Simulation summary

ZrTi3N2 (Imma) by HSE06 -> unit cell volume 313.2 Å³, number of formula units Z 4
Cu$_6$AsPO$_8$ (P23, #195) by PBEsol -> unit cell volume (16 atoms) 174.7 Å³
CoTlCl$_3$ (P6$_3$/mmc, #194) by PBEsol -> conventional cell volume 226.3 Å³, number of formula units Z 2
Sc3Rh4Zn (R-3m) by PET-OMat-S (machine-learned potential) -> unit-cell volume (hexagonal axes) 384.0 Å³, number of atoms in the cell 24
Ga2NAs (P-4m2) by PBE -> volume of the conventional unit cell 68.82 Å³, number of atoms in the cell 4
AgAu$_2$Mg$_3$ (P4/mmm, #123) by HSE06 -> volume of the unit cell (Z = 1) 107.6 Å³
L10 FePt (P4/mmm) by vdW-DF-cx -> cell volume (2 atoms) 26.94 Å³, volume per atom 13.47 Å³
AlAsSe$_3$ (C2/m, #12) by r2SCAN+rVV10 -> unit-cell volume (20 atoms) 529.8 Å³
ZrSiO$_4$ (I$\bar{4}$m2, #119) by PBEsol -> unit cell volume 136.6 Å³, number of atoms in the cell 12
ZrGeO4 (I41/a) by PBEsol -> cell volume 249.7 Å³, number of formula units Z 4, volume per atom 10.40 Å³
HgZnSeTe (R3m, #160) by PBE -> unit cell volume (hexagonal axes) 360.8 Å³, number of formula units Z 3
NaDyTi2O6 (P21/m) by r2SCAN -> volume of the unit cell 218.8 Å³, number of atoms in the cell 20
Ti$_2$HfC$_3$ (I4/mmm, #139) by PET-OMAD-S (machine-learned potential) -> cell volume V (12 atoms) 129.5 Å³, volume per atom 10.80 Å³
Hf$_2$SrBaO$_6$ (P4/mmm, #123) by SevenNet-0 (machine-learned potential) -> unit cell volume 145.1 Å³, number of atoms in the cell 10, volume per atom 14.51 Å³
TlBa (Pm$\bar{3}$m, #221) by r2SCAN -> unit cell volume (2 atoms) 79.08 Å³, volume per atom 39.54 Å³
LiH (Fm-3m) by revPBE -> unit-cell volume 67.04 Å³, number of formula units Z 4
Sn$_4$AgAuPd$_4$ (Pm, #6) by r2SCAN -> unit-cell volume 195.5 Å³, number of formula units Z 1
V$_3$SrO$_8$ (P2$_1$/m, #11) by PBEsol -> conventional cell volume (24 atoms) 304.6 Å³
Al$_8$Zn$_{15}$MgAg$_8$O$_{32}$ (I$\bar{4}$, #82) by r2SCANh -> cell volume (128 atoms) 1542 Å³
Y2Ni2Al (Immm) by r2SCAN -> cell volume (Z = 2) 186.9 Å³
LiNaSe (R$\bar{3}$m, #166) by HSE06 -> volume of the conventional unit cell (hexagonal axes, Z = 6) 371.7 Å³
TiCu$_2$Te$_3$ (P2$_1$/m, #11) by rVV10 -> volume of the unit cell (Z = 2) 298.6 Å³, volume per atom 24.88 Å³
Ba2Mg2AlGa5 (C222) by MACE-MPA-0 (machine-learned potential) -> conventional cell volume 487.5 Å³, number of atoms in the cell 20
HgMgZnS2Se (Pm) by PBEsol -> conventional cell volume (Z = 2) 280.1 Å³, volume per atom 23.34 Å³
Sc$_2$Ho$_2$BCl$_5$ (C2/m, #12) by r2SCAN -> cell volume V (20 atoms) 454.6 Å³, volume per atom 22.73 Å³
Ag2BiO3 (Pc) by MACE-MPA-0 (machine-learned potential) -> cell volume V 381.4 Å³, number of atoms in the cell 24
Zn$_4$BeMgS$_6$ (Cm, #8) by HSE06 -> volume of the unit cell (Z = 2) 463.6 Å³
PbIrNb (F$\bar{4}$3m, #216) by PET-OMat-S (machine-learned potential) -> unit cell volume (Z = 4) 253.8 Å³
Ruddlesden-Popper CdCs$_2$Cl$_4$ by vdW-DF2 -> cell volume (Z = 2) 509.8 Å³
OsRhPb$_2$O$_6$ (C2/m, #12) by r2SCAN -> cell volume 250.6 Å³, number of formula units Z 2, volume per atom 12.53 Å³
CoV2O3F6 (C2) by PBE+U -> cell volume V 649.4 Å³, number of atoms in the cell 48
CdSe (P4$_2$/mnm, #136) by r2SCAN+D4 -> volume of the conventional unit cell (Z = 4) 239.6 Å³, volume per atom 29.95 Å³